First-principles data

ErSF [P4/nmm] (at 600 K) was studied in r2SCAN, where its frequency at which the normalised accumulated lattice thermal conductivity reaches 50% equals 68 cm⁻¹ and its frequency at which the normalised accumulated lattice thermal conductivity reaches 90% equals 247 cm⁻¹.

Ni2Co(PO4)2 [P2_1] (at 300 K) was studied in r2SCAN+U, where its frequency at which the normalised accumulated lattice thermal conductivity reaches 50% equals 67 cm⁻¹ and its frequency at which the normalised accumulated lattice thermal conductivity reaches 90% equals 140 cm⁻¹.

ZnNiGeO4 [P4_122] (at 300 K) was studied in r2SCAN+U, where its frequency at which the normalised accumulated lattice thermal conductivity reaches 50% equals 67 cm⁻¹ and its frequency at which the normalised accumulated lattice thermal conductivity reaches 90% equals 125 cm⁻¹.

δ-Pd2Al3 [P-3m1] (at 600 K) was studied in r2SCAN, where its frequency at which the normalised accumulated lattice thermal conductivity reaches 50% equals 59 cm⁻¹ and its frequency at which the normalised accumulated lattice thermal conductivity reaches 90% equals 117 cm⁻¹.

AlSiAsSe [P3m1] (at 600 K) was studied in r2SCAN+rVV10, where its frequency at which the normalised accumulated lattice thermal conductivity reaches 50% equals 69 cm⁻¹ and its frequency at which the normalised accumulated lattice thermal conductivity reaches 90% equals 127 cm⁻¹.

SrP [P-62m] (at 300 K) was studied in r2SCAN+rVV10, where its frequency at which the normalised accumulated lattice thermal conductivity reaches 50% equals 57 cm⁻¹ and its frequency at which the normalised accumulated lattice thermal conductivity reaches 90% equals 131 cm⁻¹.

Y2FeAlO6 [P2_1/c] (at 300 K) was studied in r2SCAN+U, where its frequency at which the normalised accumulated lattice thermal conductivity reaches 50% equals 72 cm⁻¹ and its frequency at which the normalised accumulated lattice thermal conductivity reaches 90% equals 214 cm⁻¹.

Ca2BiH [P4/nmm] (at 300 K) was studied in r2SCAN, where its frequency at which the normalised accumulated lattice thermal conductivity reaches 50% equals 49 cm⁻¹ and its frequency at which the normalised accumulated lattice thermal conductivity reaches 90% equals 184 cm⁻¹.